{"formula": "ordered Ba0.8Sr0.2O", "sg": "R-3m, #166", "xc": "r2SCANh", "volume of the unit cell (hexagonal axes) [Å³]": 609.9, "number of atoms in the cell": 30}
{"formula": "Pt3V2Se8", "sg": "Pbam, #55", "xc": "DFT-r2SCAN", "volume of the unit cell (26 atoms) [Å³]": 572.3}
{"formula": "CsInTe2", "sg": "C2/c, #15", "xc": "revPBE", "volume of the unit cell (Z = 16) [Å³]": 3114}
{"formula": "zinc blende ZnPo", "xc": "DFT-r2SCAN", "volume of the unit cell (Z = 4) [Å³]": 253.1}